First-principles data

Formula & Space group & System & Functional & Result \\
\hline
film of orthorhombic HfSi(110) on rhombohedral BiAlO$_3$(11-20) & - & - & r2SCAN+rVV10 & minimum distance across the interface d$_{min}$ 1.74 Å \\
Ag3FeO4 & I-42m & - & HSE & max abs(m) in Fe atomic spheres 3.48 Bohr magnetons; max abs(m) in Ag atomic spheres 0.28 Bohr magnetons; max abs(m) in O atomic spheres 0.10 Bohr magnetons \\
RuCoMg$_2$Sb$_2$ & Ibam & - & r²SCAN & K$_0$ 89 GPa \\
Li$_6$S$_2$Se & I4/mmm & biaxial ε$_∥$ = -0.75%, (001) plane & GGA-PBEsol & lowest ω$_{opt}$(Γ) (< 0 if imaginary) 118.8 cm^-1; direction-averaged optical dielectric constant 4.129; zero-frequency electronic refractive index (directional average) 2.032; n$_e$ − n$_o$ 0.003 \\